[r2SCAN] VTiC2 in P-3m1, No. 164: density = 5.37 g/cm³, energy above competing phases = 39 meV/atom, cohesive energy = 6.90 eV/atom, states at Fermi level = 0.36 per eV per atom
[HSE06] Hf4ZnGaN2 in P-6m2, neutral Hf vacancy (site 2 of 2), 32-atom cell: density of states within about 0.4 eV of the Fermi level = 0.299 states/eV per atom